DFT results

Crystal & Space group & Functional & Result \\
\hline
Sr$_{2}$Ga$_{3}$Al$_{4}$Ge & P$\bar{4}$m2 & r²SCAN & abs(C$_{Q}$) for Ge 44.0 MHz; maximum germanium nuclear quadrupole resonance (NQR) frequency 7.33 MHz \\
TiAu$_{4}$Al & C2/m & r²SCAN & abs(C$_{Q}$) for Al 3.39 MHz; maximum aluminum nuclear quadrupole resonance (NQR) frequency 0.945 MHz \\
RbCuNb$_{3}$Cl$_{9}$ & P$\bar{1}$ & r²SCAN & abs(C$_{Q}$) for Cu 12.4 MHz; maximum copper nuclear quadrupole resonance (NQR) frequency 6.84 MHz \\
VMoP2 & Imm2 & r²SCAN & abs(C$_{Q}$) for Mo 1.09 MHz; maximum molybdenum nuclear quadrupole resonance (NQR) frequency 0.296 MHz \\
ScPt$_{5}$B & P4/mmm & r²SCAN & abs(C$_{Q}$) for B 0.240 MHz; maximum boron nuclear quadrupole resonance (NQR) frequency 0.120 MHz \\
MnGa4Al & I4/mcm & r²SCAN & abs(C$_{Q}$) for Ga 28.8 MHz; maximum gallium nuclear quadrupole resonance (NQR) frequency 16.6 MHz; electric field gradient (EFG) V$_{zz}$ at aluminum nuclei -4.20 ×10²¹ V/m²; quadrupole asymmetry parameter for aluminum 0.00; abs(C$_{Q}$) for Al 14.9 MHz; maximum aluminum nuclear quadrupole resonance (NQR) frequency 4.47 MHz \\
quartz-type germanium dioxide & - & r²SCAN & abs(C$_{Q}$) for O 7.66 MHz; maximum oxygen nuclear quadrupole resonance (NQR) frequency 2.17 MHz \\
SrMg$_{2}$In$_{3}$ & Cmcm & r²SCAN & abs(C$_{Q}$) for Mg 2.89 MHz; maximum magnesium nuclear quadrupole resonance (NQR) frequency 0.824 MHz \\
VMnAs$_{2}$ & P$\bar{3}$m1 & r²SCAN & abs(C$_{Q}$) for Mn 26.9 MHz; maximum manganese nuclear quadrupole resonance (NQR) frequency 8.06 MHz; electric field gradient (EFG) V$_{zz}$ at arsenic nuclei 1.22 ×10²¹ V/m²; quadrupole asymmetry parameter for arsenic 0.42; abs(C$_{Q}$) for As 9.14 MHz; maximum arsenic nuclear quadrupole resonance (NQR) frequency 4.70 MHz \\
LaGdO$_{2}$ & R$\bar{3}$m & r²SCAN & abs(C$_{Q}$) for Gd 271 MHz; maximum gadolinium nuclear quadrupole resonance (NQR) frequency 136 MHz; electric field gradient (EFG) V$_{zz}$ at oxygen nuclei -0.25 ×10²¹ V/m²; quadrupole asymmetry parameter for oxygen 0.03; abs(C$_{Q}$) for O 0.152 MHz; maximum oxygen nuclear quadrupole resonance (NQR) frequency 0.045 MHz \\
HfTiFe & Imma & r²SCAN & abs(C$_{Q}$) for Ti 9.26 MHz; maximum titanium nuclear quadrupole resonance (NQR) frequency 1.80 MHz; electric field gradient (EFG) V$_{zz}$ at iron nuclei -1.29 ×10²¹ V/m²; quadrupole asymmetry parameter for iron 0.45 \\
(NH4)2InF5 & C2/c & r2SCAN+rVV10 & abs(C$_{Q}$) for In 145 MHz; maximum indium nuclear quadrupole resonance (NQR) frequency 24.1 MHz \\
V$_{2}$MoTe$_{6}$ & C2/m & r2SCAN+rVV10 & abs(C$_{Q}$) for Mo 4.63 MHz; maximum molybdenum nuclear quadrupole resonance (NQR) frequency 1.29 MHz \\
Sc$_{3}$In$_{3}$ZrSe$_{8}$ & R$\bar{3}$m & r2SCAN+rVV10 & abs(C$_{Q}$) for In 55.7 MHz; maximum indium nuclear quadrupole resonance (NQR) frequency 9.26 MHz; electric field gradient (EFG) V$_{zz}$ at zirconium nuclei -1.11 ×10²¹ V/m²; quadrupole asymmetry parameter for zirconium 0.00; abs(C$_{Q}$) for Zr 4.71 MHz; maximum zirconium nuclear quadrupole resonance (NQR) frequency 1.41 MHz \\
PbGdAgSe$_{3}$ & P2$_{1}$/m & r2SCAN+rVV10 & abs(C$_{Q}$) for Gd 91.2 MHz; maximum gadolinium nuclear quadrupole resonance (NQR) frequency 50.8 MHz \\
NiPdAuIn & Pmmm & r²SCAN & abs(C$_{Q}$) for Pd 112 MHz; maximum palladium nuclear quadrupole resonance (NQR) frequency 33.5 MHz; electric field gradient (EFG) V$_{zz}$ at indium nuclei -1.83 ×10²¹ V/m²; quadrupole asymmetry parameter for indium 0.86; abs(C$_{Q}$) for In 34.2 MHz; maximum indium nuclear quadrupole resonance (NQR) frequency 5.35 MHz \\